- CuGeAsS in R3m: HSE06 density of states within about 0.4 eV of the Fermi level 0.020 states/eV per atom
- MoPt3 in P63/mmc: r2SCAN+rVV10 density of states within about 0.4 eV of the Fermi level 0.725 states/eV per atom